With hybrid DFT (HSE06), we obtain for orthorhombic HoCuS2 [Pnma] (remark: 4f levels left out) a calculated least direct gap of 2.70 eV.

With hybrid DFT (HSE06), we obtain for triclinic Au2GeF8 [P-1] a calculated band gap of 2.98 eV.